Calculated properties

Cs2NbI2Cl4 in No. 139 by r²SCAN+rVV10 → energy above hull 11 meV/atom, cohesive energy 3.58 eV/atom, density 4.06 g/cm³, formation energy with spin-orbit coupling -1.745 eV/atom
Cs4U3Si4O17 in No. 8 by r²SCAN+U → energy above hull 0.0 meV/atom, density 5.39 g/cm³